DFT results

According to r2SCAN meta-GGA, Hf2YF11 (space group Ibam, #72) has an effective mass of electrons of 1.30 m_0.
At the r2SCAN meta-GGA level, YInTeO6 (space group P-31c) shows a mean Bader atomic volume of yttrium of 13.0 Å3, a mean Bader atomic volume of indium of 11.6 Å3, a mean Bader atomic volume of tellurium of 8.4 Å3 and a mean Bader atomic volume of oxygen of 14.2 Å3.
According to r2SCAN+rVV10, BiRuV (space group P4/nmm, #129) has a plasma frequency of 3.43 eV, an rms band velocity at the Fermi level of 3.81 ×10⁵ m/s, a ρ0 × λ of 16.6 ×10⁻¹⁶ Ω m², a ħω_p,min of 2.08 eV, a maximum plasma frequency of 3.94 eV and an electrical resistivity times electron mean free path (ρ·λ) for transport along the best axis of 12.6 ×10⁻¹⁶ Ω m².
At the r2SCAN with HSE06 band edges level, K at the Ba position in BaZn3V2O10H2 (space group R-3m, #166) (under the most favorable growth conditions for the defect) (remark: further charges may be stable; By its imaginary polar vibration the perfect crystal would distort at 0 K, and these numbers are for the undistorted form) shows a formation energy ΔEf with the Fermi level at the center of the bandgap of -0.21 eV.
At the r2SCAN with HSE06 band edges level, an O-site vacancy in Nb2ZnBa3O9 (space group P-3m1, #164) (Wyckoff position 6i (0.17, 0.83, 0.68), at the chemical potential limit that most favours the defect) (remark: further charges may be stable) shows a formation energy at the VBM for charge state +2 of -5.16 eV, a formation energy at the VBM for charge state +1 of -1.53 eV and a formation energy at the VBM for charge state 0 of 2.27 eV.
At the r2SCAN meta-GGA level, BaTiP2O8 (space group C2/m, #12) shows an E_hull of 0.0 meV/atom, a cohesive energy of 5.99 eV atom⁻¹ and a mass density of 3.74 g/cc.
At the r2SCAN+rVV10 level, GaLa2P (space group Cmcm, #63) shows a Ga-site Vzz of -3.05 ×10²¹ V/m², an EFG asymmetry (Ga) of 0.38, a Ga quadrupolar coupling constant CQ (absolute value) of 12.6 MHz, a frequency of the uppermost Ga NQR line of 6.45 MHz, a P-site Vzz of -0.74 ×10²¹ V/m² and an EFG asymmetry (P) of 0.23.
At the mTASK level, Mo3S3Se2Te (space group Cm, #8) ((001) plane strained biaxially by +1.5%) shows a calculated direct band gap of 1.525 eV.
According to HSE06 hybrid DFT, NbCeBa2O6 (space group C2/m, #12) has a calculated direct gap Eg^dir of 2.03 eV.
At the r2SCAN+D3(BJ)-ATM level, the (010) surface plane of RuPSe (space group P2_1/c, #14) (11.8 Å slab) shows a surface electron affinity (EA) of 4.74 eV.
According to r2SCAN+U, PuCo2CsCl8 (space group R32, #155) has a magnetization of 0.033 T.
According to r2SCAN meta-GGA, Fe4NiPd3 (space group I4/mmm) has a net spin moment of 1.76 Bohr magnetons per atom.
According to r2SCAN+rVV10, LiGeVTe3 (space group P2_1/m, #11) has a density-of-states mass md* for holes of 3.2 m_0, a 300 K effective density of valence-band states NV of 1.5e+20 per cm³ and an E(VB) − E(VB−1) in the spin channel of the valence-band maximum of 0.00 eV.
According to r2SCAN meta-GGA, Sc6PtZn5 (space group Cmmm) has a maximum ρλ over the transport axes of 26.4 ×10⁻¹⁶ Ω m².
According to r2SCAN+U, PaNiZn2O6 (space group C2/c, #15) has a m(Ni) of 1.14 μ_B.
At the r2SCAN+rVV10 level, TlCdPaBr6 (space group P-31c) shows an average partial charge on thallium by Bader partitioning of 0.69 e, an average partial charge on cadmium by Bader partitioning of 0.79 e, an average partial charge on protactinium by Bader partitioning of 2.25 e and an average partial charge on bromine by Bader partitioning of -0.62 e.